Computed values

r2SCAN gives tetragonal V5MoAl2 in #139 an energy above hull of 64 meV/atom, a cohesive energy of 4.73 eV/atom, a states at Fermi level of 0.56 per eV per atom, an unenhanced Sommerfeld coefficient of 10.64 mJ/(mol K²) and a density of 5.88 g/cm³.
r2SCAN gives Sc6InS4 in Cmcm an energy above hull of 0.0 meV/atom, a cohesive energy of 5.17 eV/atom, a states at Fermi level of 0.53 per eV per atom, an unenhanced Sommerfeld coefficient of 13.8 mJ/(mol K²) and a density of 3.98 g/cm³.
r2SCAN predicts that Cr2FeIr6 in Fmmm has an energy above hull of 81 meV/atom, a cohesive energy of 6.20 eV/atom, a states at Fermi level of 0.73 per eV per atom, an unenhanced Sommerfeld coefficient of 15.48 mJ/(mol K²), a density of 17.78 g/cm³ and a formation energy with spin-orbit coupling of -0.160 eV/atom.
r²SCAN with the coupling to phonons gives hcp elemental cadmium in #194 (spin-orbit: if heavy) a Sommerfeld coefficient γ in r2SCAN, with any correction for spin-orbit coupling of 1.04 mJ/(mol K²). As measured, Cd (P63/mmc) has a Sommerfeld coefficient of 0.69 mJ/(mol K²) (hexagonal).
r2SCAN gives tetragonal ScIr2Ga in #123 an energy above hull of 11 meV/atom, a cohesive energy of 6.14 eV/atom, a states at Fermi level of 0.17 per eV per atom, an unenhanced Sommerfeld coefficient of 1.60 mJ/(mol K²), a density of 13.79 g/cm³ and a formation energy with spin-orbit coupling of -0.836 eV/atom.
PBEsol+DMFT predicts that WCo2Ni in I-4m2 has an electronic heat capacity coefficient γ of 17.716 mJ/(mol K²).
r2SCAN predicts that Ca2Pt3Ge4 in Cmce has an energy above hull of 97 meV/atom, a cohesive energy of 4.80 eV/atom, a states at Fermi level of 0.39 per eV per atom, an unenhanced Sommerfeld coefficient of 8.37 mJ/(mol K²), a density of 9.71 g/cm³ and a formation energy with spin-orbit coupling of -0.709 eV/atom.
PBEsol+DMFT gives tetragonal TaNbWAl in #99 (superlattice, 1/1 stacking) an electronic heat capacity coefficient γ of 5.680 mJ/(mol K²).
r2SCAN gives tetragonal Ba4Pd4Ga in #86 an energy above hull of 66 meV/atom, a cohesive energy of 3.60 eV/atom, a states at Fermi level of 0.55 per eV per atom, an unenhanced Sommerfeld coefficient of 11.70 mJ/(mol K²) and a density of 6.49 g/cm³.
r2SCAN predicts that trigonal Hf2ZrRu3 in #164 has an energy above hull of 0.0 meV/atom, a cohesive energy of 7.03 eV/atom, a states at Fermi level of 0.17 per eV per atom, an unenhanced Sommerfeld coefficient of 2.46 mJ/(mol K²), a density of 12.24 g/cm³ and a formation energy with spin-orbit coupling of -0.821 eV/atom.
PBEsol+DMFT predicts that orthorhombic Fe2TlSe3 in #63 (using the Fe2TlS3 cell parameters) has an electronic heat capacity coefficient γ of 15.672 mJ/(mol K²).
r2SCAN gives Ni2RhCu3 in P21/m an energy above hull of 94 meV/atom, a cohesive energy of 4.31 eV/atom, a states at Fermi level of 0.81 per eV per atom, an unenhanced Sommerfeld coefficient of 11.46 mJ/(mol K²) and a density of 9.71 g/cm³.
r2SCAN gives tetragonal Ir5Zn2SiB2 in #127 an energy above hull of 18 meV/atom, a cohesive energy of 5.96 eV/atom, a states at Fermi level of 0.12 per eV per atom, an unenhanced Sommerfeld coefficient of 2.7 mJ/(mol K²), a density of 15.3 g/cm³ and a formation energy with spin-orbit coupling of -0.371 eV/atom.
r2SCAN predicts that Fe3Ni6Cu in P21/m has an energy above hull of 63 meV/atom, a cohesive energy of 4.63 eV/atom, a states at Fermi level of 0.59 per eV per atom, an unenhanced Sommerfeld coefficient of 13.9 mJ/(mol K²) and a density of 8.73 g/cm³.
PBEsol+DMFT gives tetragonal Zr5MnSb2 in #140 an electronic heat capacity coefficient γ of 31.648 mJ/(mol K²).
r²SCAN+rVV10 gives monoclinic Sr2CaLaSe4 in #10 an energy above hull of 43 meV/atom, a cohesive energy of 4.95 eV/atom, a states at Fermi level of 0.26 per eV per atom, an unenhanced Sommerfeld coefficient of 4.96 mJ/(mol K²) and a density of 4.88 g/cm³.